optB88-vdW gives IrCuAl2 (#123) a density of states within about 0.2 eV of the Fermi level of 0.276 states/eV per atom and a mean Fermi velocity of 7.071 10⁵ m/s. LDA predicts that AuCu3-type YIn3 (Pm-3m) has a formation energy of -0.54 eV per atom.